Compound	Space group	Theory	Temperature coefficient of resistivity at 300 K [% per K]	Electrical resistivity at 77 K [uOhm cm]	300 K resistivity of a 8 nm line along the most conductive of the three axes [uOhm cm]	Electronic mean free path λ at T = 300 K weighted by contribution to the current [nm]	Drude scattering time τ at 300 K [fs]	Electronic heat conductivity λe at 300 K by the Wiedemann–Franz–Lorenz law [W/(m K)]
ScRhSi2	Pnma	r2SCAN meta-GGA	0.40	4.3	40	9.7	18	18
YPdGa₂	Cmcm	r2SCAN meta-GGA	0.35	4.1	39	7.4	11	32
SrPd5	P6/mmm	r2SCAN meta-GGA	0.35	4.1	23	6.3	11	36
rock-salt YSb	Fm-3m	r2SCAN meta-GGA	0.36	3.8	94	34	45	30
PtGe₂	Pnnm	r2SCAN meta-GGA	0.36	4.9	31	7.0	9.4	27
TbNi₄Si	Cmmm	r2SCAN meta-GGA	0.38	2.0	23	8.0	16	47
La₃Mg₃Pt₂Cu	P-62m	r2SCAN meta-GGA	0.35	9.4	37	4.3	8.7	16
Sc4Ir7Si6	Im-3m	r2SCAN meta-GGA	0.38	6.1	70	5.4	15	15
LaAuIn	P-62m	PBEsol with spin–orbit coupling	0.34	10	38	6.5	15	15
LaNi₂Si₂	I4/mmm	r2SCAN meta-GGA	0.36	4.4	27	5.2	8.5	28
BaPtSi	P2₁3	r2SCAN meta-GGA	0.37	4.7	74	14	26	24
MoCoB	Pnma	r2SCAN meta-GGA	0.43	3.2	56	9.5	33	18